DFT results

Task: estimate the GGA-PBEsol result for AgAuInAlTe4 (space group C2, No. 5).
Answer: unit cell volume (16 atoms) 499.7 Å³

Q: What does r2SCAN+D4 give for LaGaC6 (space group P6/mmm)?
A: The unit cell volume is 200.0 Å³ and the number of atoms in the cell is 16.

Task: estimate the r2SCAN+U result for Sr4Fe3MoO12 (space group P4/mmm, No. 123).
Answer: unit cell volume 241.4 Å³, number of atoms in the cell 20 and volume per atom 12.07 Å³

Q: What does MACE-MPA-0 (machine-learned potential) give for CsNa2TaSeS3 (space group Cm)?
A: The volume of the conventional unit cell is 507.3 Å³ and the number of formula units Z is 2.

Task: estimate the r²SCAN result for MgIn2GeN4 (space group I-42m, No. 121).
Answer: cell volume 217.6 Å³, number of formula units Z 2 and volume per atom 13.60 Å³

Task: estimate the r²SCAN result for GdNi2O4 (space group Fd-3m, No. 227).
Answer: cell volume V 654.1 Å³ and number of atoms in the cell 56

Q: What does GGA-PBEsol give for W2Au10Zn3Pd (space group Amm2, No. 38)?
A: The cell volume V (Z = 2) is 514.8 Å³.

Task: estimate the PET-MAD-S 1.6 (machine-learned potential) result for ordered Si0.125Ge0.875 (space group P-43m, No. 215).
Answer: unit cell volume (8 atoms) 180.3 Å³

Q: What does optB88-vdW give for HfMoSe2Te2 (space group P-3m1, No. 164)?
A: The unit cell volume (Z = 1) is 153.2 Å³.

Task: estimate the PET-OMat-S (machine-learned potential) result for chalcopyrite CuInS2 (space group I-42d).
Answer: volume of the conventional unit cell (16 atoms) 347.6 Å³

Q: What does GGA-PBEsol give for collapsed tetragonal Ca122?
A: The cell volume V is 158.0 Å³, the number of atoms in the cell is 10 and the volume per atom is 15.80 Å³.

Task: estimate the r²SCAN result for Mg6HgPb2 (space group P-62m, No. 189).
Answer: unit cell volume 209.8 Å³ and number of atoms in the cell 9

Q: What does SOGGA11 give for ordered AlAs0.5Sb0.5 (space group R-3m, No. 166)?
A: The unit cell volume (hexagonal axes, 12 atoms) is 253.8 Å³ and the volume per atom is 21.15 Å³.

Q: What does SCAN+rVV10 give for NbRh2Co (space group P4/mmm)?
A: The unit-cell volume (Z = 1) is 53.54 Å³.

Task: estimate the r2SCAN+rVV10+SOC result for C15Bi2O15W3 (space group P-1, No. 2).
Answer: unit cell volume 1169 Å³ and number of atoms in the cell 70

Task: estimate the r²SCAN result for CaAg2 (space group C2/c, No. 15).
Answer: unit cell volume (12 atoms) 277.0 Å³

Q: What does r²SCAN give for SrSc4Ru4 (space group P4/nmm, No. 129)?
A: The unit cell volume (Z = 2) is 360.2 Å³.

Task: estimate the r²SCAN result for Pd5In2Al (space group Pbam).
Answer: unit cell volume 254.7 Å³ and number of atoms in the cell 16

Task: estimate the HSE06+D3(BJ) result for ReMoS3Te (space group P3m1, No. 156).
Answer: cell volume V (6 atoms) 106.3 Å³

Task: estimate the PET-OMAD-S (machine-learned potential) result for Pb3ZnSTe3 (space group Amm2).
Answer: unit cell volume (16 atoms) 495.4 Å³

Task: estimate the Stillinger-Weber (force field) result for Zn4SeS3 (space group P-43m, No. 215).
Answer: unit-cell volume 166.5 Å³ and number of formula units Z 1

Q: What does r²SCAN give for AgMnS2 (space group C2/m, No. 12)?
A: The conventional cell volume (8 atoms) is 157.4 Å³.

Task: estimate the MACE-MPA-0 (machine-learned potential) result for NbNi4 (space group I4/m, No. 87).
Answer: unit cell volume (10 atoms) 122.1 Å³

Task: estimate the GGA-PBEsol result for AgGaBr2I2 (space group P1, No. 1).
Answer: unit cell volume 214.9 Å³ and number of formula units Z 1

Task: estimate the r²SCAN result for tantalum(V) nitride (Ta3N5) (space group Cmcm, No. 63).
Answer: volume of the unit cell 409.0 Å³ and number of formula units Z 4

Task: estimate the GGA-PBEsol result for ordered TaSi0.75Ge0.25 (space group Pmmm, No. 47).
Answer: cell volume V 125.2 Å³ and number of atoms in the cell 8

Q: What does r²SCAN give for InTaO3 (space group R3, No. 146)?
A: The conventional cell volume (hexagonal axes) is 892.8 Å³ and the number of atoms in the cell is 60.

Task: estimate the SevenNet-l3i5 (machine-learned potential) result for iron (Fe) (space group Fm-3m, No. 225).
Answer: unit-cell volume (4 atoms) 42.63 Å³

Task: estimate the GGA-PBE result for SrPbZrTiO6 (space group F-43m, No. 216).
Answer: unit cell volume (Z = 4) 536.6 Å³ and volume per atom 13.41 Å³

Task: estimate the MACE-MPA-0 (machine-learned potential) result for Ti3Al3CN5 (space group P3m1, No. 156).
Answer: cell volume 111.2 Å³ and number of formula units Z 1

Q: What does GGA-PBE give for barium (Ba) (space group Im-3m, No. 229)?
A: The volume of the conventional unit cell (2 atoms) is 127.1 Å³.

Q: What does HSE give for Be3WN4 (space group Pmn21)?
A: The unit cell volume (Z = 2) is 141.3 Å³.